DFT results

crystal & functional & remark & result & lab value \\
\hline
Mo(110) bonded to HfO$_{2}$(001) (baddeleyite type) & r²SCAN+rVV10 with HSE06 band edges & - & electron barrier 1.54 eV & - \\
I4/mmm SrGa4(101) on P-3m1 Ge2Sb2Te5(0001) & r²SCAN+rVV10 with HSE06 band edges & this method failed a lab check: a barrier's change between two metals on one substrate & electron barrier 0.12 eV; hole barrier 0.22 eV & - \\
rhombohedral Ti$_{8}$C$_{5}$(0001) on top of hexagonal MoTe$_{2}$(0001) & r²SCAN+rVV10 with HSE06 band edges & this method failed a lab check: a barrier's change between two metals on one substrate & electron barrier 0.43 eV; hole barrier 0.77 eV & - \\
Pd(111) bonded to SiO$_{2}$(0001) (quartz type) & r²SCAN+rVV10 with HSE06 band edges & - & electron barrier 2.97 eV & Pd on SiO2 (amorphous): Schottky barrier for electrons 4.2 eV (film) \\